First-principles data

Q: What does r²SCAN give for MgSc2O4 [Pbam]?
A: The cell volume V is 147.3 Å³ and the number of formula units Z is 2.

Task: estimate the PET-OMat-S+D3(BJ) (machine-learned potential) result for C$_{3}$H$_{5}$N$_{9}$ [P$\bar{1}$].
Answer: cell volume V 336.6 Å³ and number of atoms in the cell 34

Task: estimate the r²SCAN result for CsGdTe$_{3}$Zn [Cmcm].
Answer: cell volume V (24 atoms) 897.6 Å³

Task: estimate the PBEsol result for AgNPdSr$_{2}$ [P4/mmm].
Answer: cell volume V 108.9 Å³ and number of formula units Z 1

Q: What does r²SCAN give for Cr$_{2}$HfInK$_{2}$Se$_{8}$ [C2/m]?
A: The cell volume V is 785.1 Å³ and the number of atoms in the cell is 28.

Task: estimate the HSE06 result for Pb$_{4}$S$_{3}$Te [C2/m].
Answer: cell volume V (16 atoms) 454.7 Å³

Task: estimate the PBE+D3(BJ) result for AlAs$_{3}$In$_{2}$ [I$\bar{4}$m2].
Answer: cell volume V 320.3 Å³, number of formula units Z 2 and volume per atom 26.69 Å³

Task: estimate the rVV10 result for AsP$_{9}$Sb$_{2}$ [P1].
Answer: cell volume V 269.1 Å³ and number of formula units Z 1

Task: estimate the r²SCAN result for BiPd$_{8}$Sn$_{2}$ [C2/m].
Answer: cell volume V 373.7 Å³, number of formula units Z 2 and volume per atom 16.99 Å³

Task: estimate the r2SCAN+rVV10 result for PdPt$_{17}$S$_{36}$ [P2/m].
Answer: cell volume V 1007 Å³ and number of atoms in the cell 54

Task: estimate the r²SCAN result for Sr3CaGe4 [Cm].
Answer: cell volume V (16 atoms) 444.7 Å³

Q: What does HSE06 give for InNZr$_{2}$ [R$\bar{3}$m]?
A: The cell volume V (hexagonal axes, 12 atoms) is 207.5 Å³ and the volume per atom is 17.29 Å³.